{"formula": "monoclinic CH₆N₂OS", "sg": "P2₁/c, monoclinic", "xc": "r2SCAN+rVV10 shifted to the HSE06 gap", "index of refraction along b at a wavelength of 589 nm": 1.69, "refractive index (589 nm, 4° from c)": 1.79, "refractive index at 589 nm nearly normal to the bc plane": 1.85}
{"formula": "hexagonal NaLa₂C₃O₉F", "sg": "P6̄m2, hexagonal", "xc": "r2SCAN shifted to the HSE06 gap", "n⊥c (λ = 589 nm)": 1.76, "real part of the refractive index for E ∥ c at 589 nm": 1.59}
{"formula": "tetragonal OsRb₂Br₅Cl", "sg": "I4mm, tetragonal", "xc": "r2SCAN+rVV10 shifted to the HSE06 gap", "n⊥c (λ = 589 nm)": 2.15, "real part of the refractive index for E ∥ c at 589 nm": 2.32}
{"formula": "alpha-krypton difluoride", "xc": "r2SCAN+rVV10 shifted to the HSE06 gap", "n⊥c (λ = 589 nm)": 1.41, "real part of the refractive index for E ∥ c at 589 nm": 2.39}
{"formula": "RbNaIn2Br8", "sg": "I-4m2", "xc": "r2SCAN+rVV10 shifted to the HSE06 gap", "n⊥c (λ = 589 nm)": 1.74, "real part of the refractive index for E ∥ c at 589 nm": 1.83}
{"formula": "LaB2O4Cl", "sg": "P-1", "xc": "r2SCAN shifted to the HSE06 gap", "refractive index (589 nm, 11° from c)": 1.74, "n (λ = 589 nm, E at 42° to b)": 1.77, "589 nm refractive index along an indicatrix axis inclined at 25° to a": 1.78}
{"formula": "orthorhombic CeCa₂S₄", "sg": "Pbam, orthorhombic", "xc": "r2SCAN shifted to the HSE06 gap", "refractive index n along [100] at λ = 589 nm": 2.59, "index of refraction along b at a wavelength of 589 nm": 2.70, "real part of the refractive index for E ∥ c at 589 nm": 2.65}
{"formula": "monoclinic CdSe₂O₅", "sg": "C2/c, monoclinic", "xc": "r2SCAN shifted to the HSE06 gap", "refractive index n for 589 nm light polarised normal to (001)": 1.80, "index of refraction along b at a wavelength of 589 nm": 2.00, "refractive index n along [100] at λ = 589 nm": 2.05}
{"formula": "monoclinic InBiK₂O₄", "sg": "P2/m, monoclinic", "xc": "r2SCAN shifted to the HSE06 gap + spin-orbit coupling", "refractive index n for 589 nm light polarised normal to (001)": 2.12, "index of refraction along b at a wavelength of 589 nm": 2.25, "refractive index n along [100] at λ = 589 nm": 2.32}
{"formula": "monoclinic RuInI₆", "sg": "C2, monoclinic", "xc": "r2SCAN+rVV10 shifted to the HSE06 gap", "589 nm refractive index along an indicatrix axis inclined at 28° to a": 2.27, "n (λ = 589 nm, E at 52° to b)": 2.53, "refractive index (589 nm, 40° from c)": 2.72}
{"formula": "orthorhombic Pb₄SrS₅", "sg": "Immm, orthorhombic", "xc": "r2SCAN shifted to the HSE06 gap + spin-orbit coupling", "refractive index n along [100] at λ = 589 nm": 4.15, "index of refraction along b at a wavelength of 589 nm": 4.70, "real part of the refractive index for E ∥ c at 589 nm": 4.04}
{"formula": "trigonal Nb₃SeBr₃Cl₄", "sg": "P3m1, trigonal", "xc": "r2SCAN+rVV10 shifted to the HSE06 gap", "n⊥c (λ = 589 nm)": 2.40, "real part of the refractive index for E ∥ c at 589 nm": 2.55}
{"formula": "CaV(PO4)2", "sg": "C2/m", "xc": "r2SCAN+U shifted to the HSE06 gap", "n (λ = 589 nm, E at 15° to b)": 1.84, "refractive index (589 nm, 23° from c)": 1.84, "589 nm refractive index along an indicatrix axis inclined at 20° to a": 2.02}
{"formula": "monoclinic CeS₃", "sg": "P2₁/m, monoclinic", "xc": "r2SCAN+rVV10 shifted to the HSE06 gap", "589 nm refractive index along an indicatrix axis inclined at 43° to a": 3.27, "refractive index (589 nm, 36° from c)": 3.31, "index of refraction along b at a wavelength of 589 nm": 3.89}
{"formula": "orthorhombic Tl₃I₂Br", "sg": "Immm, orthorhombic", "xc": "r2SCAN shifted to the HSE06 gap + spin-orbit coupling", "refractive index n along [100] at λ = 589 nm": 2.70, "index of refraction along b at a wavelength of 589 nm": 2.69, "real part of the refractive index for E ∥ c at 589 nm": 2.70}
{"formula": "tetragonal TbDyP₂O₈", "sg": "I4̄m2, tetragonal", "xc": "r2SCAN shifted to the HSE06 gap", "n⊥c (λ = 589 nm)": 1.72, "real part of the refractive index for E ∥ c at 589 nm": 1.80}